Calculated properties

When rhombohedral YFe (R3̄m) is calculated with r2SCAN+rVV10, the field gradient Vzz (Y) is 2.03 ×10²¹ V/m², the field gradient's asymmetry (Y) is 0.00, the field gradient Vzz (Fe) is 5.58 ×10²¹ V/m² and the field gradient's asymmetry (Fe) is 0.00.
When orthorhombic CaSc₂S₄ (Pnma) is calculated with r²SCAN, the field gradient Vzz (Ca) is 0.46 ×10²¹ V/m², the field gradient's asymmetry (Ca) is 0.07, the quadrupole coupling size (Ca) is 0.456 MHz and the highest NQR line (Ca) is 0.098 MHz.
When cubic ordered Mg₀.₂₅Hg₀.₇₅S (P4̄3m) is calculated with r2SCAN+rVV10, the field gradient Vzz (Mg) is 0.00 ×10²¹ V/m², the field gradient Vzz (S) is -5.18 ×10²¹ V/m², the field gradient's asymmetry (S) is 0.00, the quadrupole coupling size (S) is 8.69 MHz and the highest NQR line (S) is 4.34 MHz.
We ran r2SCAN+rVV10 on triclinic MoH₅C₉O₃F₃ (P1) and found that its field gradient Vzz (Mo) is -4.23 ×10²¹ V/m², its field gradient's asymmetry (Mo) is 0.97, its quadrupole coupling size (Mo) is 2.25 MHz and its highest NQR line (Mo) is 0.598 MHz.